Simulation summary

[HSE06 with spin–orbit coupling] monoclinic Al2 O7 Si2 [C2/c], electrons: highest power factor over relaxation time (300 K) = 2.8 ×10¹⁰ W/(m K² s), highest power factor over relaxation time (600 K) = 7.6 ×10¹⁰ W/(m K² s), highest power factor over relaxation time (900 K) = 14 ×10¹⁰ W/(m K² s)
[r2SCAN+rVV10] hexagonal As2 Se1 Y2 Zn1 [P63mc]: theoretical least direct gap = 1.59 eV
[r2SCAN with spin–orbit coupling] coesite (silica), holes: Seebeck coefficient at 600 K (doping 1e+18 per cm³) = 778 μV/K, Seebeck coefficient at 600 K (doping 1e+19 per cm³) = 580 μV/K, Seebeck coefficient at 600 K (doping 1e+20 per cm³) = 383 μV/K, Seebeck coefficient at 600 K (doping 1e+21 per cm³) = 195 μV/K
[r2SCAN] cubic Ga1 Mg1 Pd2 [Fm-3m] (remark: metallic, and in good metals electrons carry most of the heat): electronic thermal conductivity by Wiedemann Franz at 300 K (PBEsol) = 75 W/(m K), bulk over shear modulus = 3.82, longitudinal sound speed = 4.61 km/s, transverse sound speed = 2.03 km/s, mean sound speed = 2.29 km/s, Debye temperature = 278 K, minimum lattice thermal conductivity = 0.80 W/(m K)
[r2SCAN+rVV10] AgMg2GaSe4 [I-42m], (001) surface, ending in half a plane of Mg over 2 Se: surface energy = 0.73 J/m²
[r2SCAN with HSE06 band edges] Pt3In/AlGaN2(000-1) contact (remark: this method failed its lab check): electron barrier = 2.91 eV, hole barrier = 1.27 eV
[r2SCAN] tetragonal Pu1 Rh2 Si2 [I4/mmm]: interband ε2 (3 eV) = 12, interband ε2 (5 eV) = 7.7
[r2SCAN] tetragonal Ga1 Zn5 [P4/mmm]: energy of formation = 0.05 eV per atom
[r2SCAN+rVV10] orthorhombic Cu2SnTe3(010)/tetragonal BaO2(110) stack, coincidence cell 3: shortest distance across = 2.29 Å, interface dipole = 1.69 eV
[r2SCAN] triclinic Na3 Se10 V5 [P1]: volume = 22.4 Å³ per atom
[r2SCAN+rVV10] NpTe [Fm-3m]: plasma frequency = 2.83 eV, rms Fermi velocity = 3.40 ×10⁵ m/s, resistivity times mean free path = 22.5 ×10⁻¹⁶ Ω m²
[r2SCAN] orthorhombic ordered Hf0.5Zr0.5Si [Amm2]: quadrupole coupling size (Zr) = 7.28 MHz, highest NQR line (Zr) = 2.18 MHz
[r2SCAN] orthorhombic Ca4 Ni1 Zn3 [Pmm2]: elastic constant (C11) = 46.5 GPa, elastic constant (C12) = 26.9 GPa, elastic constant (C13) = 30.3 GPa, elastic constant (C22) = 64.2 GPa, elastic constant (C23) = 29.2 GPa, elastic constant (C33) = 48.3 GPa
[r2SCAN+rVV10 with HSE06 band edges] orthorhombic Ba2 Bi2 Ca1 [Cmc21], Li substituting for Ca, at the chemical potential limit most favorable to the defect: formation energy with Fermi level in mid gap = 0.61 eV
[r2SCAN with spin–orbit coupling] trigonal Ge1 Se2 Zn1 [P3m1]: undoped Seebeck coefficient with scattering by density of states (600 K) = -809 μV/K, undoped Seebeck coefficient with scattering by density of states (900 K) = -472 μV/K
[r2SCAN+SOC] Heusler ScPd2Sn [Fm-3m], Ta substituting for Sc, 1 in 8: density of states within about 0.4 eV of the Fermi level = 0.431 states/eV per atom